Within r2SCAN+rVV10, Ba1 O4 Sb2 (space group C2/m, monoclinic) is found to have a heat capacity at constant volume (50 K) of 41.3 J/(mol K), a heat capacity at constant volume (100 K) of 80.5 J/(mol K), a heat capacity at constant volume (200 K) of 123.2 J/(mol K), a heat capacity at constant volume (298 K) of 144.2 J/(mol K), a heat capacity at constant volume (600 K) of 165.2 J/(mol K) and a heat capacity at constant volume (1000 K) of 170.8 J/(mol K).
Within PBEsol+DMFT, V3Cu2 (space group I4/mmm) is found to have a linear specific heat coefficient γ of 12.100 mJ/(mol K²).
Co3 Mn1 Te4 (space group P-43m, cubic) was studied in DFT-r2SCAN, where its E_hull equals 125 meV/atom, its cohesive energy per atom equals 3.43 eV per atom, its Fermi-level density of states equals 0.15 per eV per atom, its Sommerfeld parameter γ from the bare DOS at EF equals 2.88 mJ/(mol K²), its density equals 5.88 g/cc and its formation energy with SOC equals -0.113 eV per atom.
YNiHfN3 (space group Pnma) was studied in PET-MAD, harmonic, on a structure that the potential relaxed and DFT didn't, where its upper-to-lower edge frequency ratio of the lowest phonon band gap (machine-learning potential, 1 if no gap) equals 1.29, its zero-point vibrational energy (ZPVE) from a machine-learning interatomic potential equals 65.3 meV/atom and its vibrational contribution to the entropy at T = 298 K (ML potential) equals 120.6 J/(mol K).
NbVSe5 (space group P21/m) was studied in r2SCAN+rVV10, where its E_hull equals 0.0 meV/atom, its cohesive energy per atom equals 4.43 eV per atom, its Fermi-level density of states equals 0.32 per eV per atom, its Sommerfeld parameter γ from the bare DOS at EF equals 5.32 mJ/(mol K²) and its density equals 5.88 g/cc.
Within PBEsol+DMFT, Co3 Rh5 (space group P4/mmm, tetragonal) is found to have a linear specific heat coefficient γ of 66.104 mJ/(mol K²).
Within PET-OMAD-S (machine-learned potential), NbPt (space group P4/mmm) is found to have a minimum optical phonon frequency ω_min at the Γ point (imaginary modes negative) of 134.1 1/cm, a direction-averaged CLTE at 300 K of 10.42 10⁻⁶/K, a linear thermal expansivity normal to the c-axis at 300 K of 10.82 10⁻⁶/K, a c-axis coefficient of thermal expansion (CTE) at 300 K of 9.605 10⁻⁶/K, a Gruneisen gamma at 300 K of 2.731 and a constant-pressure heat capacity (Cp) at 300 K of 48.92 J/(mol K).
SnGeAs2 (space group Ima2) was studied in DFT-r2SCAN, where its E_hull equals 102 meV/atom, its cohesive energy per atom equals 3.19 eV per atom, its Fermi-level density of states equals 0.30 per eV per atom, its Sommerfeld parameter γ from the bare DOS at EF equals 2.84 mJ/(mol K²), its density equals 6.22 g/cc and its formation energy with SOC equals 0.035 eV per atom.
Within DFT-r2SCAN, Al1 Cu1 Rh1 Zr1 (space group F-43m, cubic) is found to have an E_hull of 61 meV/atom, a cohesive energy per atom of 5.32 eV per atom, a Fermi-level density of states of 0.64 per eV per atom, a Sommerfeld parameter γ from the bare DOS at EF of 6.00 mJ/(mol K²) and a density of 7.66 g/cc.
Bi1 Mg2 O6 Y1 (space group R3, rhombohedral) was studied in DFT-r2SCAN, where its heat capacity at constant volume (50 K) equals 22 J/(mol K), its heat capacity at constant volume (100 K) equals 69 J/(mol K), its heat capacity at constant volume (200 K) equals 152 J/(mol K), its heat capacity at constant volume (298 K) equals 194 J/(mol K), its heat capacity at constant volume (600 K) equals 233 J/(mol K) and its heat capacity at constant volume (1000 K) equals 243 J/(mol K).
Mo1 Nb1 W5 (space group Cm, monoclinic) (-1.5% (001) biaxial strain) was studied in PBEsol+DMFT, where its linear specific heat coefficient γ equals 5.950 mJ/(mol K²).
Within DFT-r2SCAN, Ag1 Cu1 O2 (space group C2/m, monoclinic) is found to have an E_hull of 28 meV/atom, a cohesive energy per atom of 3.59 eV per atom, a Fermi-level density of states of 0.15 per eV per atom, a Sommerfeld parameter γ from the bare DOS at EF of 1.44 mJ/(mol K²) and a density of 7.03 g/cc.
Co1 Ge1 Mo1 (space group Pnma, orthorhombic) (under 4 GPa) was studied in PBEsol+DMFT, where its linear specific heat coefficient γ equals 7.299 mJ/(mol K²).
B1 Be1 Mo2 (space group Amm2, orthorhombic) (element: Mo) was studied in r2SCAN, harmonic, at constant volume, where its r2SCAN harmonic phonon heat capacity at 298 K equals 72.0 J/(mol K).
Within DFT-r2SCAN, CaPd4In3 (space group P4/mmm) is found to have an E_hull of 40 meV/atom, a cohesive energy per atom of 3.85 eV per atom, a Fermi-level density of states of 0.38 per eV per atom, a Sommerfeld parameter γ from the bare DOS at EF of 7.20 mJ/(mol K²) and a density of 9.21 g/cc.
Sc3Zn3In2 (space group Cmcm) was studied in DFT-r2SCAN, where its E_hull equals 91 meV/atom, its cohesive energy per atom equals 3.04 eV per atom, its Fermi-level density of states equals 0.67 per eV per atom, its Sommerfeld parameter γ from the bare DOS at EF equals 12.64 mJ/(mol K²) and its density equals 5.82 g/cc.